Mg6AgSn (P4/mmm)
functional: r2SCAN meta-GGA
electronic density of states at the Fermi level N(E_F): 0.34 per eV per atom

Cu3Au-type MnNi3, Pb_Mn, 1 out of 8
functional: DFT (PBEsol)
remark: doubtful
substitutional energy: 1.23 eV

WMo3Te2Se4S2 (P3m1)
functional: r2SCAN+rVV10
number of electrons in occupied 5p states per Te atom: 4.1
normalized first moment of the occupied Te 5p projected density of states about E_F: -3.46 eV
number of electrons in occupied 4p states per Se atom: 4.2
normalized first moment of the occupied Se 4p projected density of states about E_F: -3.81 eV
number of electrons in occupied 3p states per S atom: 4.3
normalized first moment of the occupied S 3p projected density of states about E_F: -4.36 eV

BaSr6Ca5 (Immm)
functional: r2SCAN meta-GGA
spin polarisation at the Fermi level: -18 %

Mn3Ga2O8 (C2/m), absolute temperature 600 K
functional: r2SCAN+U
phonon frequency below which 50% of the heat is carried: 76 cm-1
phonon frequency below which 90% of the heat is carried: 282 cm-1

LaMnNiC2 (I-4m2)
functional: r2SCAN meta-GGA
imaginary dielectric function ε_2 (interband only) at 0.5 eV: 52
imaginary dielectric function ε_2 (interband only) at 0.75 eV: 24
imaginary dielectric function ε_2 (interband only) at 1 eV: 25
imaginary dielectric function ε_2 (interband only) at 1.25 eV: 26
imaginary dielectric function ε_2 (interband only) at 1.5 eV: 22
imaginary dielectric function ε_2 (interband only) at 2 eV: 17

YInTeS (R3m)
functional: HSE06 hybrid DFT
theoretical band-gap energy: 1.32 eV

CuNi4O5 (C2/m)
functional: r2SCAN+U
ΔE_f: -1.13 eV per atom

V2NiPt5 (Pbam)
functional: r2SCAN meta-GGA
number of electrons in occupied 3d states per V atom: 3.8
normalized first moment of the occupied V 3d projected density of states about E_F: -2.25 eV
number of electrons in occupied 3d states per Ni atom: 8.8
normalized first moment of the occupied Ni 3d projected density of states about E_F: -2.01 eV
number of electrons in occupied 5d states per Pt atom: 8.9
normalized first moment of the occupied Pt 5d projected density of states about E_F: -4.01 eV

MnFeSnSe3 (R3m)
functional: r2SCAN+rVV10
ρ: 5.15 g/cm^3
decomposition energy ΔE_d (compound minus competing phases): 105 meV atom⁻¹
cohesive energy: 3.82 eV per atom

C12H9BrN2 (P-1)
functional: r2SCAN+rVV10 shifted to the HSE06 gap
theoretical blueshift of the absorption onset from the bandgap: 0.00 eV
direct absorption onset at α = 10 μm⁻¹: 2.17 eV
η_max of an ideal 0.5 μm thick solar cell (direct transitions only): 21.1 %

Y5Sn3 (P63/mcm), (10-10) face, outermost layer YSn, subsurface Y
functional: r2SCAN meta-GGA
WF: 3.31 eV

CsCrI3 (Pbcn)
functional: r2SCAN+U+rVV10
ΔE_f: -1.08 eV per atom

Sc3RhGa2 (P4/mmm), (110) surface, 4.6 Å film
functional: optB88-vdW
remark: doubtful: it includes the strain energy of another functional's geometry
surface formation energy: 1.47 J m⁻²

RbCaSb (P4/nmm)
functional: DFT (PBEsol)
frequency of the lowest Γ-point optical mode (negative values denote imaginary frequencies): 46.35 cm-1
average electronic part of the relative permittivity: 6.215
directionally averaged long-wavelength refractive index: 2.493

MgAl3SiO6(BO3) (Pnma), at 600 K
functional: r2SCAN meta-GGA
median mean free path of heat carriers: 25 nm
median heat-carrier speed: 4.7 km s⁻¹
κ-weighted median phonon relaxation time: 4.2 ps

Pm-3n Nb3Au(111) on R-3m Bi2Te3(0001)
functional: r2SCAN+rVV10
minimum interfacial distance: 2.86 Å

zircon-type yttrium orthovanadate, Zr_Y
functional: HSE06 hybrid DFT
remark: further charges may be stable
(+/0) charge transition level above the VBM: 3.65 eV
(+/0) charge transition level below the CBM: 0.92 eV

CaCu2InS4 (I-42m)
functional: r2SCAN meta-GGA
ΔE_f: -0.91 eV per atom

C4H10N16O8 (P-1)
functional: r2SCAN+rVV10 shifted to the HSE06 gap
direct absorption onset at α = 1 μm⁻¹: 3.31 eV
theoretical blueshift of the absorption onset from the bandgap: 0.09 eV
direct absorption onset at α = 10 μm⁻¹: 4.47 eV
absorption coefficient at 589 nm from direct transitions: 0.00 per μm
η_max of an ideal 0.5 μm thick solar cell (direct transitions only): 1.3 %

Rb2YbCuCl6 (Fm-3m)
functional: r2SCAN+rVV10
net magnetization: 0.10 Bohr magnetons per atom

Ba2TeSe5 (Cm)
functional: r2SCAN+rVV10
energy offset between the first and second valence bands: 0.16 eV

Sr2CAs2ClBr (Cm)
functional: HSE06 hybrid DFT
remark: without LO-TO splitting
top zone-centre optical mode: 1116 cm-1

PtS(110) [P42/mmc]/Mg2SiO4(100) [Pnma] heterojunction
functional: r2SCAN+rVV10 with HSE06 band edges
valence band offset ΔE_v (positive if lower in Mg2SiO4): 3.42 eV
conduction band offset ΔE_c (positive if lower in Mg2SiO4): -1.80 eV